With r²SCAN, we obtain for BaAuZn intermetallic [#194] a bulk modulus K of 44 GPa. With r2SCAN + spin-orbit coupling, we obtain for the cobalt tin arsenide CoSnAs [#31] a m_L(Co) with spins along the a direction of 0.028 μB. Calculations on Rh5Zn4Ge [P4/mmm] with r²SCAN yield a formation energy per atom of -0.48 eV/atom. With r2SCAN with HSE06 band edges, we obtain for a native O interstitial in calcium zinc oxide Ca₅ZnO₆ [#12] an E_ZPL (hole capture, initial charge -1) of 3.05 eV, a Franck–Condon shift for hole capture at charge -1 of 2.00 eV, an average phonon energy for hole capture in charge state -1 of 34 meV, a lower bound on the Huang–Rhys factor S for hole capture in charge state -1 of 58.0, a classical hole capture barrier from the configuration coordinate diagram (initial charge -1) of 0.14 eV and a luminescence peak if a centre of charge -1 captures a hole radiatively of 1.05 eV. Calculations on PbGe₈Si₃ [#156] (sheared by +0.75% between the [11̄00] and [112̄0] axes) with MACE-MPA-0 (machine-learned potential) (remark: without LO-TO splitting) yield a top zone-centre optical mode of 348 cm-1. Calculations on magnesium indium telluride (MgIn₂Te₄) [#82] with HSE06 + spin-orbit coupling yield a n_i at 900 K of 8e+14 cm⁻³. Calculations on UHTe2 [R3m] with r2SCAN+rVV10 yield an energy above the ground-state hull of 94 meV per atom, a cohesive energy of 4.03 eV/atom, a D_calc of 8.33 g/cm3 and a formation energy per atom including spin-orbit coupling of -0.730 eV/atom. With r²SCAN, we obtain for the (110) surface plane of nickelphosphide (trinickel phosphide) (terminated by 2 Ni, with NiP beneath) a γ_surf of 1.44 J/m². With r2SCAN+rVV10, we obtain for Ba(NH₃)₂Br₂ [#166] an rms thermal displacement of Ba atoms parallel to c at 298 K of 0.133 Å, an rms vibrational amplitude of barium in a direction perpendicular to c at 298 K of 0.128 Å, an rms thermal displacement of N atoms parallel to c at 298 K of 0.154 Å, an rms vibrational amplitude of nitrogen in a direction perpendicular to c at 298 K of 0.155 Å, an rms thermal displacement of H atoms parallel to c at 298 K of 0.244 Å and an rms vibrational amplitude of hydrogen in a direction perpendicular to c at 298 K of 0.221 Å. Calculations on VNiPd6 [P4/mmm] with r²SCAN yield an intraband plasma frequency of 3.40 eV, an rms electron group velocity at E_F of 2.61 ×10⁵ m/s, an interconnect figure of merit ρλ of 12.5 ×10⁻¹⁶ Ω m², a lowest plasma frequency ω_p of 2.66 eV, a Drude plasma energy (maximum over directions) of 3.71 eV and a figure of merit ρλ along the optimal transport axis of 10.7 ×10⁻¹⁶ Ω m². With r2SCAN+rVV10, we obtain for C₁₀H₈Br₂Cl₂CuN₂ [#14] a 2p orbital population per C atom (occupied states) of 2.8, a C 2p-band center vs. VBM (occupied states) of -5.76 eV, a 4p orbital population per Br atom (occupied states) of 5.6, a Br 4p-band center vs. VBM (occupied states) of -1.45 eV, a 3p orbital population per Cl atom (occupied states) of 5.0 and a Cl 3p-band center vs. VBM (occupied states) of -3.75 eV. With r²SCAN, we obtain for Y₈As₄PS₃ [#166] an average Bader volume of Y of 15.4 Å3, an average Bader volume of As of 32.4 Å3, an average Bader volume of P of 31.2 Å3 and an average Bader volume of S of 28.7 Å3. Calculations on V₅GaAl₂ intermetallic [#139] with r²SCAN yield a 3p orbital population per Al atom (occupied states) of 2.5 and an occupied Al 3p band center relative to the Fermi level of -3.65 eV. With r2SCAN+U+rVV10, we obtain for the thallium nickel indium chloride TlNiInCl₆ [#149] an energy above the ground-state hull of 28 meV per atom, a D_calc of 3.96 g/cm3 and a formation energy per atom including spin-orbit coupling of -1.182 eV/atom. With r2SCAN+rVV10 with HSE06 band edges, we obtain for Nb on Mo's site in WMoSe4 [P-6m2] (in the growth that favours it most) a formation energy for E_F in the middle of the band gap of -0.33 eV. With PET-OMat-S+D3(BJ) (machine-learned potential), we obtain for C₂H₁₂F₆N₆Ti [#12] a min. optical phonon freq. at Γ (imag. as negative) of 55.78 cm-1.